formula, space group, functional, gallium 4s density of states at the Fermi energy per eV per gallium atom, gallium 4p density of states at the Fermi energy per eV per gallium atom, bismuth 6s density of states at the Fermi energy per eV per bismuth atom, bismuth 6p density of states at the Fermi energy per eV per bismuth atom
tetragonal Mg2GaBi, "P4/mmm, No. 123", r2SCAN, 0.051, 0.47, 0.046, 0.19